According to SevenNet-l3i5 (machine-learned potential), HfCoGa (P-62m) has a cell volume (9 atoms) of 137.9 Å³.
At the PBE level, cubic LiMgPtSb (F-43m) shows a unit cell volume (Z = 4) of 285.8 Å³.
According to N12, tetragonal AgPbSeF (P4/nmm) has a volume of the unit cell of 157.6 Å³ and a number of formula units Z of 2.
According to r²SCAN, orthorhombic SrMn2S4 (Fdd2) has a unit cell volume of 1234 Å³, a number of formula units Z of 8 and a volume per atom of 22.04 Å³.
According to PET-MAD-S 1.6 (machine-learned potential), In2GaAlSb4 (P-4m2) has a unit cell volume of 256.2 Å³ and a number of atoms in the cell of 8.
At the r²SCAN level, half-Heusler MgNiBi shows a cell volume (12 atoms) of 239.5 Å³ and a volume per atom of 19.96 Å³.
According to LDA, cubic ZrAgAu4 (F-43m) has a cell volume V of 429.5 Å³, a number of atoms in the cell of 24 and a volume per atom of 17.89 Å³.
At the r²SCAN level, hexagonal TaWC2 (P-6m2) shows a unit-cell volume (8 atoms) of 87.37 Å³ and a volume per atom of 10.92 Å³.
According to r²SCAN, tetragonal LaMoRuP2 (I-4m2) has a volume of the unit cell of 181.8 Å³ and a number of atoms in the cell of 10.
According to r²SCAN, orthorhombic FeCo5 (Cmmm) has a conventional cell volume of 133.4 Å³ and a number of atoms in the cell of 12.
At the r²SCAN level, cubic V3Mo (Fm-3m) shows a unit-cell volume (Z = 4) of 222.6 Å³.
According to r²SCAN, rhombohedral In4Al3NAs6 (R3m) has a unit cell volume (hexagonal axes, Z = 3) of 1011 Å³.
According to vdW-DF3-opt2, monoclinic BaBiO2Br (C2/m) has a unit cell volume (Z = 4) of 454.6 Å³ and a volume per atom of 22.73 Å³.
At the rMS-RPBEl level, tetragonal NbPt2 (I4/mmm) shows a unit-cell volume (Z = 2) of 96.15 Å³.
At the LDA level, tetragonal K2NaNbSe4 (I-42m) shows a cell volume V of 430.8 Å³ and a number of atoms in the cell of 16.
At the BEEF-vdW level, triclinic ZnGeO3 (P-1) shows a cell volume (Z = 2) of 144.0 Å³ and a volume per atom of 14.40 Å³.
According to PET-MAD-S 1.6 (machine-learned potential), tetragonal LiYF4 (P4/mmm) has a cell volume V of 72.49 Å³, a number of formula units Z of 1 and a volume per atom of 12.08 Å³.
At the PET-MAD-S 1.6 (machine-learned potential) level, tetragonal W2MoPt (P4/mmm) shows a volume of the conventional unit cell (4 atoms) of 62.13 Å³.
At the PBEsol level, tetragonal CuGa2Te4 (P-42m) shows a cell volume V (Z = 1) of 198.7 Å³ and a volume per atom of 28.38 Å³.
At the PET-OMAD-S (machine-learned potential) level, tetragonal LaTa2Ge2 (I4/mmm) shows a unit cell volume of 201.9 Å³ and a number of atoms in the cell of 10.
At the GFN1-xTB (tight binding) level, GaP shows a cell volume (8 atoms) of 180.2 Å³.
At the PET-OMat-S+D3(BJ) (machine-learned potential) level, tetragonal K2PdCl4 (P4/mmm) shows a volume of the unit cell (Z = 1) of 200.5 Å³ and a volume per atom of 28.64 Å³.
According to r2SCANh+SOC, PbZrP2O8 (P-3m1) has a volume of the unit cell (12 atoms) of 170.0 Å³ and a volume per atom of 14.17 Å³.
According to r²SCAN, tetragonal CeAu4Zn2 (I4/mmm) has a volume of the conventional unit cell of 262.5 Å³ and a number of formula units Z of 2.